First-principles data

formula & space group & theory & remark & result \\
\hline
Cs2NaSbBr6 & Fm-3m & DFT (PBEsol) & - & unit-cell volume (40 atoms) 1431 Å³ \\
Cu2HfP2 & P-3m1 & optB88-vdW & - & unit-cell volume (Z = 1) 77.68 Å³ \\
La2PtRhP2 & P-6m2 & DFT (r2SCAN) & - & unit-cell volume (Z = 1) 125.5 Å³; volume per atom 20.92 Å³ \\
InGa3Al2N6 & Cm & SevenNet-0 (machine-learned potential) & - & unit-cell volume (24 atoms) 288.5 Å³ \\
Pb5S4Te & R-3m & PET-OMat-S (machine-learned potential) & - & unit-cell volume (hexagonal axes) 858.4 Å³; number of atoms in the cell 30; volume per atom 28.61 Å³ \\
GdNbO4 & I41/amd & DFT (r2SCAN) & - & unit-cell volume 360.7 Å³; number of atoms in the cell 24 \\
Hg4Te3Se & P-43m & DFT (PBEsol) & - & unit-cell volume 265.4 Å³; number of formula units Z 1 \\
SrBaAgBi & F-43m & DFT (PBEsol) & - & unit-cell volume (16 atoms) 530.4 Å³ \\
LiTi2Al5 & P4/mmm & DFT (r2SCAN) & - & unit-cell volume 122.9 Å³; number of atoms in the cell 8; volume per atom 15.36 Å³ \\
Ti2IrRh & Fm-3m & r2SCAN+D3(BJ)-ATM & - & unit-cell volume (Z = 4) 235.6 Å³; volume per atom 14.73 Å³ \\
Na4Ti2Se3S3 & P1 & r2SCAN+rVV10 & - & unit-cell volume (12 atoms) 260.5 Å³ \\
Sm6Cu16Al7 & R3m & DFT (r2SCAN) & - & unit-cell volume (hexagonal axes, 87 atoms) 1428 Å³ \\
rhombohedral NaN3 & - & hybrid DFT (HSE06) & - & unit-cell volume (hexagonal axes) 178.4 Å³; number of formula units Z 3; volume per atom 14.87 Å³ \\
NaEuVO4 & Cmcm & DFT (r2SCAN) & - & unit-cell volume (Z = 4) 414.7 Å³ \\
CaBePCl & P-3m1 & DFT (r2SCAN) & - & unit-cell volume (Z = 2) 163.6 Å³ \\
La2Fe2O3S2 & I4/mmm & DFT (PBEsol) & - & unit-cell volume (18 atoms) 273.6 Å³ \\
FeSbTe & P21/c & r2SCAN+rVV10 & - & unit-cell volume 241.4 Å³; number of formula units Z 4 \\
TlBiS2 & R3m & PET-OMat-S (machine-learned potential) & - & unit-cell volume (hexagonal axes) 337.2 Å³; number of formula units Z 3 \\
CaLa2Te4 & I-42d & r2SCAN+rVV10 & - & unit-cell volume 896.8 Å³; number of atoms in the cell 28; volume per atom 32.03 Å³ \\
Ti3Ni & P4/mmm & hybrid DFT (HSE06) & - & unit-cell volume 60.38 Å³; number of atoms in the cell 4 \\
TaMoSe & P4/nmm & optB86b-vdW & - & unit-cell volume 109.7 Å³; number of formula units Z 2 \\
CaW6O12 & R-3 & DFT (r2SCAN) & - & unit-cell volume (hexagonal axes) 715.4 Å³; number of formula units Z 3 \\
Ni3Sn4 & C2/m & revPBE & - & unit-cell volume (Z = 2) 261.9 Å³ \\
LiO & P-6m2 & hybrid DFT (HSE06) & - & unit-cell volume (4 atoms) 32.84 Å³; volume per atom 8.210 Å³ \\
4Hb-TaS2 & - & HSE06+D3(BJ) & - & unit-cell volume (12 atoms) 214.0 Å³ \\
Ni2AgAl3 & Cmmm & DFT (r2SCAN) & - & unit-cell volume 157.6 Å³; number of formula units Z 2; volume per atom 13.14 Å³ \\
Cd2Hg2ZnSe5 & Imm2 & DFT-LDA & - & unit-cell volume 518.3 Å³; number of formula units Z 2; volume per atom 25.91 Å³ \\
Zr3Rh2Si3 & Cmcm & DFT (r2SCAN) & - & unit-cell volume (Z = 4) 530.6 Å³ \\
Cs2AuI & P4/mmm & DFT (r2SCAN) & - & unit-cell volume (Z = 1) 177.5 Å³ \\
hexagonal close-packed Li & - & PET-OMat-S (machine-learned potential) & - & unit-cell volume (2 atoms) 40.22 Å³; volume per atom 20.11 Å³ \\
KBe2(BO3)F2 & R-3c & r2SCAN+rVV10 & - & unit-cell volume (hexagonal axes) 604.3 Å³; number of atoms in the cell 54 \\
IF3 & Cmc21 & MACE-MPA-0+D3(BJ) (machine-learned potential) & doubtful: it relaxed to a cell whose proportions differ from the given one's by over 8% & unit-cell volume 290.7 Å³; number of atoms in the cell 16 \\